r²SCAN gives HfTi3In4 (space group Pmma) a convex hull distance ΔE<sub>hull</sub> of 22 meV atom⁻¹, an atomization energy per atom of 3.99 eV per atom, a density of states at the Fermi energy of 0.61 per eV per atom, an unenhanced Sommerfeld coefficient γ of 11.60 mJ/(mol K²), a ρ of 8.16 g/cm^3 and a formation energy E<sub>f</sub> calculated with spin–orbit coupling (SOC) of -0.243 eV per atom.
r²SCAN gives Rh<sub>5</sub>PtGa<sub>4</sub> (space group P4/mmm, #123) a convex hull distance ΔE<sub>hull</sub> of 29 meV atom⁻¹, an atomization energy per atom of 5.00 eV per atom, a density of states at the Fermi energy of 0.59 per eV per atom, an unenhanced Sommerfeld coefficient γ of 13.9 mJ/(mol K²), a ρ of 11.91 g/cm^3 and a formation energy E<sub>f</sub> calculated with spin–orbit coupling (SOC) of -0.571 eV per atom.
r²SCAN predicts that Sr<sub>2</sub>PdAl<sub>6</sub> (space group P-3m1, #164) has a convex hull distance ΔE<sub>hull</sub> of 108 meV atom⁻¹, an atomization energy per atom of 3.59 eV per atom, a density of states at the Fermi energy of 0.42 per eV per atom, an unenhanced Sommerfeld coefficient γ of 8.91 mJ/(mol K²) and a ρ of 3.86 g/cm^3.
r²SCAN gives Ti6V2Mo (space group P-1) a convex hull distance ΔE<sub>hull</sub> of 43 meV atom⁻¹, an atomization energy per atom of 4.78 eV per atom, a density of states at the Fermi energy of 1.08 per eV per atom, an unenhanced Sommerfeld coefficient γ of 22.95 mJ/(mol K²) and a ρ of 5.48 g/cm^3.
r²SCAN gives Zr3Fe2Pd2As4 (space group Pm) a convex hull distance ΔE<sub>hull</sub> of 59 meV atom⁻¹, an atomization energy per atom of 4.97 eV per atom, a density of states at the Fermi energy of 0.17 per eV per atom, an unenhanced Sommerfeld coefficient γ of 4.5 mJ/(mol K²) and a ρ of 7.70 g/cm^3.
r²SCAN gives VCo2Pt2 (space group Cmcm) a convex hull distance ΔE<sub>hull</sub> of 57 meV atom⁻¹, an atomization energy per atom of 5.41 eV per atom, a density of states at the Fermi energy of 0.63 per eV per atom, an unenhanced Sommerfeld coefficient γ of 7.45 mJ/(mol K²), a ρ of 14.07 g/cm^3 and a formation energy E<sub>f</sub> calculated with spin–orbit coupling (SOC) of -0.306 eV per atom.
r²SCAN+rVV10 predicts that In2Hf3Se6 (space group C2/m) has a convex hull distance ΔE<sub>hull</sub> of 105 meV atom⁻¹, an atomization energy per atom of 4.94 eV per atom, a density of states at the Fermi energy of 0.35 per eV per atom, an unenhanced Sommerfeld coefficient γ of 9.0 mJ/(mol K²), a ρ of 7.24 g/cm^3 and a formation energy E<sub>f</sub> calculated with spin–orbit coupling (SOC) of -1.154 eV per atom.
r²SCAN predicts that MgTi<sub>5</sub>Mn<sub>4</sub> (space group P4/mmm, #123) has a convex hull distance ΔE<sub>hull</sub> of 28 meV atom⁻¹, an atomization energy per atom of 3.88 eV per atom, a density of states at the Fermi energy of 0.57 per eV per atom, an unenhanced Sommerfeld coefficient γ of 13.5 mJ/(mol K²) and a ρ of 5.43 g/cm^3.
r²SCAN gives V<sub>6</sub>GaSn (space group Amm2, #38) a convex hull distance ΔE<sub>hull</sub> of 30 meV atom⁻¹, an atomization energy per atom of 4.45 eV per atom, a density of states at the Fermi energy of 0.72 per eV per atom, an unenhanced Sommerfeld coefficient γ of 13.52 mJ/(mol K²), a ρ of 6.97 g/cm^3 and a formation energy E<sub>f</sub> calculated with spin–orbit coupling (SOC) of -0.183 eV per atom.
r²SCAN predicts that ErMn12 (space group I-4m2) has a convex hull distance ΔE<sub>hull</sub> of 16 meV atom⁻¹, a density of states at the Fermi energy of 0.34 per eV per atom, an unenhanced Sommerfeld coefficient γ of 10.5 mJ/(mol K²), a ρ of 6.69 g/cm^3 and a non-4f contribution to the total magnetic moment of 0.00 μB per formula unit.
r²SCAN predicts that Ti<sub>3</sub>FeCo<sub>2</sub> (space group P4/mmm, #123) has a convex hull distance ΔE<sub>hull</sub> of 2 meV atom⁻¹, an atomization energy per atom of 5.05 eV per atom, a density of states at the Fermi energy of 0.48 per eV per atom, an unenhanced Sommerfeld coefficient γ of 6.78 mJ/(mol K²) and a ρ of 6.60 g/cm^3.
r²SCAN predicts that Sc<sub>3</sub>TiSn<sub>2</sub>N<sub>2</sub> (space group P3m1, #156) has a convex hull distance ΔE<sub>hull</sub> of 47 meV atom⁻¹, an atomization energy per atom of 5.44 eV per atom, a density of states at the Fermi energy of 0.36 per eV per atom, an unenhanced Sommerfeld coefficient γ of 6.80 mJ/(mol K²), a ρ of 5.74 g/cm^3 and a formation energy E<sub>f</sub> calculated with spin–orbit coupling (SOC) of -1.334 eV per atom.